First-principles data

Compound & Symmetry & System & Method & Result \\
\hline
CaLaGaO4 & Pnma & n-type conduction & HSE06+SOC & Seebeck coefficient (1e+18 cm⁻³ doping, 600 K) -485 μV/K; Seebeck coefficient (1e+19 cm⁻³ doping, 600 K) -290 μV/K; Seebeck coefficient (1e+20 cm⁻³ doping, 600 K) -119 μV/K \\
NiAu2ScO6 & C2/c & - & r2SCAN+U & number of electrons in occupied 3d states per Ni atom 8.1; normalized first moment of the occupied Ni 3d projected density of states about E_F -3.26 eV; number of electrons in occupied 5d states per Au atom 8.7; normalized first moment of the occupied Au 5d projected density of states about E_F -4.27 eV; number of electrons in occupied 3d states per Sc atom 1.1; normalized first moment of the occupied Sc 3d projected density of states about E_F -3.36 eV \\